| Formula | Symmetry | Method | Result |
|---|---|---|---|
| BiBaLi | #194 | r2SCAN | unit-cell volume (Z = 2) 201.0 Å³ |
| Li3NaRb4O4 | #111 | r2SCAN | unit-cell volume 193.2 Å³; number of atoms in the cell 12; volume per atom 16.10 Å³ |
| MgZn4S5 | R3m | HSE06 | unit-cell volume (hexagonal axes) 614.6 Å³; number of formula units Z 3 |
| ordered Sr0.75Ca0.25O2 | #3 | PBEsol | unit-cell volume (12 atoms) 169.5 Å³; volume per atom 14.12 Å³ |
| Sb2CoNiO6 | #99 | SevenNet-0 (machine-learned potential) | unit-cell volume (10 atoms) 124.1 Å³ |
| GaTa | #63 | HSE12 | unit-cell volume 129.4 Å³; number of formula units Z 4 |
| Zn2Hg4SeS2Te3 | #6 | PET-OMAD-S (machine-learned potential) | unit-cell volume (12 atoms) 336.1 Å³; volume per atom 28.01 Å³ |
| CuV3Ta2 | #166 | r2SCAN | unit-cell volume (hexagonal axes) 261.9 Å³; number of formula units Z 3 |